compound & symmetry & functional & result \\
\hline
W2MoCo2Si4 & P3m1 & r²SCAN & unit-cell volume 133.0 Å³; number of formula units Z 1 \\
Co2PbGe2 & P-3m1 & HSE06 & unit-cell volume (Z = 1) 79.29 Å³ \\